Crystal & Symmetry & Case & Method & Result \\
\hline
FePt$_2$Ni$_8$(100) surface & C2/m & 12.3 Å thick film & r²SCAN & surface energy γ 2.34 J/m^2 \\
CsRb5H6 & C2/m & - & r²SCAN+rVV10 & formation energy relative to the convex hull 5 meV per atom; E$_{coh}$ per atom 1.86 eV/atom; density ρ 2.89 g/cm3 \\